Computed values

Calculations on Al₄GaZn₄ in I4/mmm, tetragonal with r²SCAN yield a width of hyperbolic range of 0.00 eV and a mean interband ε2 from 800 to 2500 nm of 33.

Calculations on MnKTe₂ in I4̄m2, tetragonal with r²SCAN+rVV10 yield a width of hyperbolic range of 0.00 eV and a mean interband ε2 from 800 to 2500 nm of 6.5.

Calculations on Pd₃RhCa₂Sb₄ in P4̄m2, tetragonal with r²SCAN yield a width of hyperbolic range of 0.00 eV and a mean interband ε2 from 800 to 2500 nm of 36.

Calculations on AuRb₃Po in P6₃/m, hexagonal with r²SCAN+rVV10 yield a width of hyperbolic range of 1.10 eV and a mean interband ε2 from 800 to 2500 nm of 0.67.

With r²SCAN+rVV10, we obtain for Sn₂AuTe in R3m, rhombohedral a width of hyperbolic range of 0.00 eV and a mean interband ε2 from 800 to 2500 nm of 61.

With r²SCAN+U, we obtain for PtNiO₂ in R3̄m, rhombohedral a width of hyperbolic range of 0.00 eV and a mean interband ε2 from 800 to 2500 nm of 11.

Calculations on Cu₄YCa in Imm2, orthorhombic with r²SCAN yield a width of hyperbolic range of 0.00 eV and a mean interband ε2 from 800 to 2500 nm of 38.

Calculations on Ga₃Ge in P4/mmm, tetragonal with r²SCAN yield a width of hyperbolic range of 0.00 eV and a mean interband ε2 from 800 to 2500 nm of 51.

With r²SCAN, we obtain for Zn₂Ag₄Mg₅ in P1̄, triclinic a width of hyperbolic range of 0.00 eV and a mean interband ε2 from 800 to 2500 nm of 23.

Calculations on Y5Ru4Pd in P4/mmm with r²SCAN yield a width of hyperbolic range of 0.00 eV and a mean interband ε2 from 800 to 2500 nm of 22.

Calculations on Ca2AuBi in P4/mmm with r²SCAN+rVV10 yield a width of hyperbolic range of 0.82 eV and a mean interband ε2 from 800 to 2500 nm of 18.

Calculations on La₄B₄Cl₅ in C2/m, monoclinic with r²SCAN yield a width of hyperbolic range of 1.03 eV and a mean interband ε2 from 800 to 2500 nm of 3.0.